Computed values

Compound, Symmetry, Functional, Result
β1-NiZn, -, DFT (PBEsol), resistivity from phonons at 300 K (in the basal plane) 4.920 μΩ cm; resistivity from phonons at 300 K (along c) 2.477 μΩ cm; electron-phonon coupling constant λ 0.122; electrons' mean free path at 300 K 27.52 nm
BaSrPb, Pnma, "a learned potential, quasi-harmonic to first order, on a structure that the potential relaxed and DFT didn't", mean linear thermal expansion at 300 K by a learned potential 17.5 10⁻⁶/K; mean Grüneisen parameter at 300 K by a learned potential 1.40; thermal pressure coefficient at 300 K by a learned potential 1.40 MPa/K; thermal expansion along a at 300 K by a learned potential 14.8 10⁻⁶/K; thermal expansion along b at 300 K by a learned potential 20.3 10⁻⁶/K; thermal expansion along c at 300 K by a learned potential 17.6 10⁻⁶/K
TcIrB4, Pmm2, r2SCAN with the coupling to phonons, Sommerfeld coefficient γ in r2SCAN 6.16 mJ/(mol K²)
Cs2AgBAs2, C2/m, DFT (r2SCAN), net moment 0.00 μB/atom
6H-perovskite Ba3YRu2O9, -, DFT (r2SCAN), density 6.42 g/cm³; energy above competing phases -4 meV/atom; cohesive energy 5.75 eV/atom
Si12O23, P1, DFT (r2SCAN), energy of formation -2.94 eV/atom
TaIrCo2, P4/mmm, MACE-MPA-0 (machine-learned potential), elastic constant C44 179.4 GPa; Poisson's ratio (Hill average) 0.286; longitudinal speed of sound in a polycrystal 5.621 km/s; transverse speed of sound in a polycrystal 3.079 km/s; elastic Debye temperature 432.1 K
omeiite (OsAs2), Pnnm, DFT (PBE), mean electron mass 0.30 m_e